Simulation summary

tetragonal Y₂TiInN [P4/mmm, #123], on the lattice of Y2HfInN by PBEsol+DMFT => largest lasting moment of a d shell in the paramagnet 0.766 μB, largest instantaneous moment of a d shell 1.697 μB, mass enhancement of the quasiparticles 1.896
Sc2Ti4C3 [C2/m], on the lattice of Zr4Sc2C3 by PBEsol+DMFT => largest lasting moment of a d shell in the paramagnet 0.137 μB, largest instantaneous moment of a d shell 1.571 μB, mass enhancement of the quasiparticles 1.127
tetragonal YCoSi [P4/nmm, #129] by PBEsol+DMFT => largest lasting moment of a d shell in the paramagnet 0.157 μB, largest instantaneous moment of a d shell 1.392 μB, mass enhancement of the quasiparticles 1.167
orthorhombic Re₅Fe [Cmmm, #65] by PBEsol+DMFT => largest lasting moment of a d shell in the paramagnet 0.815 μB, largest instantaneous moment of a d shell 1.962 μB, mass enhancement of the quasiparticles 1.394
tetragonal Pd₄Te [P4̄2₁c, #114], (001) face, 8.6 Å film by PBEsol+DMFT => largest lasting moment of a d shell in the paramagnet 0.055 μB, largest instantaneous moment of a d shell 0.669 μB, mass enhancement of the quasiparticles 1.085
Li2CrCl4 [C2/c] by PBEsol+DMFT (remark: not the ground state) => largest lasting moment of a d shell in the paramagnet 3.956 μB, largest instantaneous moment of a d shell 4.006 μB
tetragonal Ti₂Co₃Al₃ [P4mm, #99] by PBEsol+DMFT => largest lasting moment of a d shell in the paramagnet 0.150 μB, largest instantaneous moment of a d shell 1.642 μB, mass enhancement of the quasiparticles 1.296
Hf2WPd [P4/mmm], +1.5% uniaxial strain along [110] by PBEsol+DMFT => largest lasting moment of a d shell in the paramagnet 0.014 μB, largest instantaneous moment of a d shell 0.793 μB, mass enhancement of the quasiparticles 1.004
Ba2TiTaO6 [Fm-3m], at 3 GPa by PBEsol+DMFT => largest lasting moment of a d shell in the paramagnet 0.326 μB, largest instantaneous moment of a d shell 1.304 μB, mass enhancement of the quasiparticles 1.517
tetragonal HfRu₂Cu [P4/mmm, #123], at 8 GPa by PBEsol+DMFT => largest lasting moment of a d shell in the paramagnet 0.209 μB, largest instantaneous moment of a d shell 1.511 μB, mass enhancement of the quasiparticles 1.217
cubic ScNi₄Ag [F4̄3m, #216] by PBEsol+DMFT => largest lasting moment of a d shell in the paramagnet 0.149 μB, largest instantaneous moment of a d shell 1.008 μB, mass enhancement of the quasiparticles 1.609
orthorhombic Ir₃RuO₈ [Immm, #71], +2% uniaxial strain along [100] by PBEsol+DMFT => largest lasting moment of a d shell in the paramagnet 0.307 μB, largest instantaneous moment of a d shell 1.435 μB, mass enhancement of the quasiparticles 1.126
NbSe₂Cl₂, 2D form, -1% uniaxial strain in its plane, at right angles to a shortest lattice vector by PBEsol+DMFT => largest lasting moment of a d shell in the paramagnet 0.000 μB, largest instantaneous moment of a d shell 1.578 μB
Li₂NiO₂, (0001)-cut slab, about 10 Å thick, with Cu for the outermost Li by PBEsol+DMFT => largest lasting moment of a d shell in the paramagnet 1.887 μB, largest instantaneous moment of a d shell 1.917 μB
tetragonal NiZnGa [P4₂/mmc, #131] by PBEsol+DMFT => largest lasting moment of a d shell in the paramagnet 0.036 μB, largest instantaneous moment of a d shell 0.944 μB, mass enhancement of the quasiparticles 1.133
orthorhombic CaVO3 [Pnma], (100) surface, 5.3 Å film by PBEsol+DMFT => largest lasting moment of a d shell in the paramagnet 0.484 μB, largest instantaneous moment of a d shell 1.584 μB, mass enhancement of the quasiparticles 1.752